compound & symmetry & functional & remark & electrons' part of the Pockels coefficient (r63) [pm/V] & electrons' part of the Pockels coefficient (r41) [pm/V] \\
\hline
ZnBeO$_2$ & I$\bar{4}$2d & r²SCAN & signs depend on the cell's orientation & 0.34 & 0.35 \\